Computed values

Task: estimate the r2SCAN result for GaNi$_2$Y$_5$ in I4/mcm (remark: metallic, and in good metals electrons carry most of the heat).
Answer: Pugh's ductility index (B/G) 3.48, longitudinal acoustic velocity 3.94 km s⁻¹, shear wave velocity 1.80 km s⁻¹, average sound velocity 2.03 km s⁻¹, Debye temp. 210 K and κ$_L$,min 0.51 W/m-K

Task: estimate the r2SCAN result for SrLaIn4 in Imm2 (remark: metallic, and in good metals electrons carry most of the heat).
Answer: Pugh's ductility index (B/G) 2.01, longitudinal acoustic velocity 3.50 km s⁻¹, shear wave velocity 1.91 km s⁻¹, average sound velocity 2.13 km s⁻¹, Debye temp. 206 K and κ$_L$,min 0.43 W/m-K

Task: estimate the r2SCAN result for IrNiTaMg in F-43m.
Answer: Pugh's ductility index (B/G) 2.46, longitudinal acoustic velocity 4.91 km s⁻¹, shear wave velocity 2.52 km s⁻¹, average sound velocity 2.82 km s⁻¹, Debye temp. 343 K and κ$_L$,min 0.92 W/m-K

Task: estimate the r2SCAN+U result for VO$_2$ in P2$_1$/c.
Answer: Pugh's ductility index (B/G) 2.13, longitudinal acoustic velocity 8.46 km s⁻¹, shear wave velocity 4.54 km s⁻¹, average sound velocity 5.07 km s⁻¹, Debye temp. 694 K and κ$_L$,min 2.1 W/m-K
In experiments on VO2 (semiconducting (low-temperature), P21/c), the Debye temperature is 750 K (150 to 300 K, calorimetric, heat capacity).

Task: estimate the r2SCAN result for CuSbSe in Pnma.
Answer: Pugh's ductility index (B/G) 2.36, longitudinal acoustic velocity 3.92 km s⁻¹, shear wave velocity 2.04 km s⁻¹, average sound velocity 2.29 km s⁻¹, Debye temp. 233 K and κ$_L$,min 0.52 W/m-K

Task: estimate the r2SCAN result for V$_2$TbK$_2$RbO$_8$ in P-3m1.
Answer: Pugh's ductility index (B/G) 1.71, longitudinal acoustic velocity 4.80 km s⁻¹, shear wave velocity 2.75 km s⁻¹, average sound velocity 3.05 km s⁻¹, Debye temp. 355 K and κ$_L$,min 0.88 W/m-K

Q: What does r2SCAN give for Y$_6$P$_5$F in C2/m (remark: metallic, and in good metals electrons carry most of the heat)?
A: The Pugh's ductility index (B/G) is 1.52, the longitudinal acoustic velocity is 5.93 km s⁻¹, the shear wave velocity is 3.51 km s⁻¹, the average sound velocity is 3.89 km s⁻¹, the Debye temp. is 413 K and the κ$_L$,min is 0.92 W/m-K.

Task: estimate the r2SCAN result for Pd$_2$P$_2$O$_7$ in C2/c.
Answer: Pugh's ductility index (B/G) 2.06, longitudinal acoustic velocity 4.71 km s⁻¹, shear wave velocity 2.55 km s⁻¹, average sound velocity 2.85 km s⁻¹, Debye temp. 364 K and κ$_L$,min 1.0 W/m-K